Simulation summary

B2 LiPd was studied in r2SCAN, harmonic, where its lowest optical phonon at Γ (negative if imaginary) by r2SCAN equals 376 cm⁻¹, its highest phonon at Γ without the LO shift by r2SCAN equals 376 cm⁻¹, its lowest phonon among the waves that double the cell (negative if imaginary) by r2SCAN equals 84 cm⁻¹, its most imaginary phonon (negative, or 0 if there is none) by r2SCAN equals 0 cm⁻¹, its top of the phonon spectrum by r2SCAN equals 446 cm⁻¹ and its mean phonon frequency by r2SCAN equals 243 cm⁻¹.
TmRhO3 (thulium rhodium oxide) [Pnma] was studied in r2SCAN, harmonic, where its lowest optical phonon at Γ (negative if imaginary) by r2SCAN equals 35 cm⁻¹, its highest phonon at Γ without the LO shift by r2SCAN equals 622 cm⁻¹, its lowest phonon among the waves that double the cell (negative if imaginary) by r2SCAN equals 44 cm⁻¹, its most imaginary phonon (negative, or 0 if there is none) by r2SCAN equals 0 cm⁻¹, its top of the phonon spectrum by r2SCAN equals 674 cm⁻¹ and its mean phonon frequency by r2SCAN equals 351 cm⁻¹.
CsAgO [Cmcm] (element: Cs) was studied in r2SCAN, harmonic, where its lowest optical phonon at Γ (negative if imaginary) by r2SCAN equals 4 cm⁻¹, its highest phonon at Γ without the LO shift by r2SCAN equals 515 cm⁻¹, its lowest phonon among the waves that double the cell (negative if imaginary) by r2SCAN equals 7 cm⁻¹, its most imaginary phonon (negative, or 0 if there is none) by r2SCAN equals 0 cm⁻¹, its top of the phonon spectrum by r2SCAN equals 544 cm⁻¹ and its mean phonon frequency by r2SCAN equals 171 cm⁻¹.
Within r2SCAN+rVV10, harmonic, Cs2Rb3AgSb2 (cesium rubidium silver antimonide) [R-3m] (element: Rb) is found to have a lowest optical phonon at Γ (negative if imaginary) by r2SCAN of 35 cm⁻¹, a highest phonon at Γ without the LO shift by r2SCAN of 184 cm⁻¹, a lowest phonon among the waves that double the cell (negative if imaginary) by r2SCAN of 15 cm⁻¹, a most imaginary phonon (negative, or 0 if there is none) by r2SCAN of 0 cm⁻¹, a top of the phonon spectrum by r2SCAN of 192 cm⁻¹ and a mean phonon frequency by r2SCAN of 66 cm⁻¹.
Within r2SCAN, harmonic, lithium tetrafluoroborate (LiBF4) [Cmcm] is found to have a lowest optical phonon at Γ (negative if imaginary) by r2SCAN of 107 cm⁻¹, a highest phonon at Γ without the LO shift by r2SCAN of 1170 cm⁻¹, a lowest phonon among the waves that double the cell (negative if imaginary) by r2SCAN of 74 cm⁻¹, a most imaginary phonon (negative, or 0 if there is none) by r2SCAN of 0 cm⁻¹, a top of the phonon spectrum by r2SCAN of 1210 cm⁻¹ and a mean phonon frequency by r2SCAN of 446 cm⁻¹.
Within r2SCAN, harmonic, NaBiTe2 (sodium bismuth telluride) [R-3m] (element: Na) is found to have a lowest optical phonon at Γ (negative if imaginary) by r2SCAN of 61 cm⁻¹, a highest phonon at Γ without the LO shift by r2SCAN of 143 cm⁻¹, a lowest phonon among the waves that double the cell (negative if imaginary) by r2SCAN of 26 cm⁻¹, a most imaginary phonon (negative, or 0 if there is none) by r2SCAN of 0 cm⁻¹, a top of the phonon spectrum by r2SCAN of 172 cm⁻¹ and a mean phonon frequency by r2SCAN of 88 cm⁻¹.
Cs2ThI6 (cesium thorium iodide) [Fm-3m] (element: Cs) was studied in r2SCAN+rVV10, harmonic, where its lowest optical phonon at Γ (negative if imaginary) by r2SCAN equals -12 cm⁻¹, its highest phonon at Γ without the LO shift by r2SCAN equals 153 cm⁻¹, its lowest phonon among the waves that double the cell (negative if imaginary) by r2SCAN equals -10 cm⁻¹, its most imaginary phonon (negative, or 0 if there is none) by r2SCAN equals -12 cm⁻¹ and its top of the phonon spectrum by r2SCAN equals 170 cm⁻¹.
Within r2SCAN, harmonic, AlCa2O6Sb [P21/c] (element: Sb) is found to have a lowest optical phonon at Γ (negative if imaginary) by r2SCAN of 132 cm⁻¹, a highest phonon at Γ without the LO shift by r2SCAN of 782 cm⁻¹, a lowest phonon among the waves that double the cell (negative if imaginary) by r2SCAN of 97 cm⁻¹, a most imaginary phonon (negative, or 0 if there is none) by r2SCAN of 0 cm⁻¹, a top of the phonon spectrum by r2SCAN of 791 cm⁻¹ and a mean phonon frequency by r2SCAN of 378 cm⁻¹.
Within r2SCAN, harmonic, CaNiN [P4/mmm] (at: M) is found to have a lowest optical phonon at Γ (negative if imaginary) by r2SCAN of 170 cm⁻¹, a highest phonon at Γ without the LO shift by r2SCAN of 875 cm⁻¹, a lowest phonon among the waves that double the cell (negative if imaginary) by r2SCAN of 105 cm⁻¹, a most imaginary phonon (negative, or 0 if there is none) by r2SCAN of 0 cm⁻¹, a top of the phonon spectrum by r2SCAN of 900 cm⁻¹ and a mean phonon frequency by r2SCAN of 317 cm⁻¹.
Within r2SCAN+rVV10, harmonic, FI2KO5 [Pc] is found to have a lowest optical phonon at Γ (negative if imaginary) by r2SCAN of 44 cm⁻¹, a highest phonon at Γ without the LO shift by r2SCAN of 858 cm⁻¹, a lowest phonon among the waves that double the cell (negative if imaginary) by r2SCAN of 22 cm⁻¹, a most imaginary phonon (negative, or 0 if there is none) by r2SCAN of 0 cm⁻¹, a top of the phonon spectrum by r2SCAN of 876 cm⁻¹ and a mean phonon frequency by r2SCAN of 301 cm⁻¹.